Simulation summary

X1-Gd2SiO5; r²SCAN (remark: not an altermagnet, but too close in energy to one to be ranked); maximum spin polarization of the current over all directions: 0.00 %; maximum altermagnetic splitting ΔE_max: 0.00 eV; mean altermagnetic band splitting: 0.000 eV